With DFT (r2SCAN), we obtain for KYO2 (P63/mmc) a hole mass (in the ab plane) of 2.6 m_e and a hole mass (along c) of 11 m_e.
With DFT (r2SCAN), we obtain for MnSbS2Cl (C2/m, No. 12) a hole mass (normal to the bc plane) of 0.52 m_e, a hole mass (along b) of 0.68 m_e and a hole mass (along c) of 6.0 m_e.